CaPb(CN2)2 (R-3m); r2SCAN+rVV10; magnetic moment: 0.0 μB/atom
B1 Ga1 S3 (P6_1); HSEsol; magnetic moment: 0.0 μB/atom
Al2 Co1 Fe3 O8 (Imm2); r2SCAN+U; magnetic moment: 0.2 μB/atom
Br1 Cs2 F2 H1 (C2/m); r2SCAN+rVV10; magnetic moment: 0.0 μB/atom
La5Ge3C (P63/mcm); r²SCAN; magnetic moment: 0.0 μB/atom
Tc1 Ti2 W4 (Amm2); r²SCAN; magnetic moment: 0.0 μB/atom
Au1 Cs2 Na1 S2 (C2/m); r²SCAN; magnetic moment: 0.0 μB/atom
Br1 C1 N1 O1 (Cm); r2SCAN+rVV10; magnetic moment: 0.0 μB/atom